Simulation summary

Crystal & Symmetry & System & Functional & Electronic heat capacity coefficient γ [mJ/(mol K²)] \\
\hline
orthorhombic TiV$_2$WN$_2$ & Imm2 & - & PBEsol+DMFT & 13.140 \\
TiTaSe4 & C2/m & - & PBEsol+DMFT & 6.834 \\
tetragonal WMo & P4$_2$/mmc & - & PBEsol+DMFT & 1.982 \\
Ni2SnSb & P-6m2 & +0.75% biaxial strain in the (11-20) plane & PBEsol+DMFT & 6.272 \\